r²SCAN+rVV10 run on amorphous Al62Hf38 oxynitride with 19% N (remark: a learned potential made the glass; this method failed its lab check; its conductivities tend to be low) finished: Allen-Feldman thermal conductivity (600 K) = 1.12 W/(m K)
r²SCAN run on ordered ZnTe0.125Se0.875 (space group F-43m, no. 216), temperature: 300 K finished: frequency below which heat is carried (50%) = 41 cm-1, frequency below which heat is carried (90%) = 93 cm-1
r²SCAN run on Ca10Ac5P4NI20 (space group P1, no. 1) finished: energy of formation = -1.8 eV/atom
r²SCAN+rVV10 run on CuMgInTe3 (space group Cm, no. 8) finished: isochoric specific heat at 298 K = 0.245 J/(g K)
r²SCAN+rVV10 run on Ba4AgHgGeAs (space group P4/mmm, no. 123) finished: net moment = 0.0 μB/atom
r²SCAN run on Ca4Au3Ge (space group Pmm2, no. 25) finished: plasma frequency = 3.54 eV, rms Fermi velocity = 5.01 ×10⁵ m/s, resistivity times mean free path = 21.4 ×10⁻¹⁶ Ω m², lowest plasma frequency = 2.43 eV, highest plasma frequency = 4.53 eV, resistivity times mean free path along best axis = 13.2 ×10⁻¹⁶ Ω m²
r²SCAN+rVV10 run on CrV2Te2Se4 (space group Pc, no. 7) finished: volume = 22 Å³/atom
r²SCAN+rVV10 with HSE06 band edges run on monoclinic InGa3N4(010) [wurtzite (11-20)] deposited on monoclinic AlGa3N4(010) [wurtzite (11-20)] finished: valence offset (film less substrate) = 0.446 eV, conduction offset (film less substrate) = -1.10 eV
r²SCAN run on TlBa3IrO6 (space group R-3c) finished: energy above hull = 0.0 meV/atom, cohesive energy = 5.01 eV/atom, density = 8.32 g/cm³, formation energy with spin-orbit coupling = -2.061 eV/atom
r²SCAN run on CaMnCoGe2 (space group I-4m2) finished: electrons per atom (filled shells, Mn 3d) = 5.7, band centre from the Fermi level (filled shells, Mn 3d) = -2.98 eV, electrons per atom (filled shells, Co 3d) = 7.9, band centre from the Fermi level (filled shells, Co 3d) = -1.88 eV, electrons per atom (filled shells, Ge 4s) = 1.5, band centre from the Fermi level (filled shells, Ge 4s) = -9.08 eV
r²SCAN run on Ca2GaGeN (space group P2_1/m, no. 11) finished: mean phonon frequency = 218 cm-1, Debye temperature of the mean phonon frequency = 419 K, widest phonon gap = 263 cm-1, zero point energy = 40.6 meV/atom, isochoric specific heat at 298 K = 0.472 J/(g K)
r²SCAN run on CaMg2Se3 (space group Immm, no. 71) finished: mean electronic relative permittivity = 5.594, long-wavelength refractive index (mean over directions) = 2.365